Formula & Symmetry & Functional & Result \\
\hline
YPtAlO5 & Pbam & r2SCAN & unit-cell volume (Z = 4) 358.7 Å³; volume per atom 11.21 Å³ \\
AuInS2 & P-4m2, No. 115 & PET-OMAD-S (machine-learned potential) & unit-cell volume 94.76 Å³; number of formula units Z 1 \\
Hg2Be4S3Se3 & P3m1 & PBEsol & unit-cell volume 226.6 Å³; number of formula units Z 1; volume per atom 18.89 Å³ \\
SmBiO2Br2 & P4mm & r2SCAN & unit-cell volume (6 atoms) 127.3 Å³; volume per atom 21.21 Å³ \\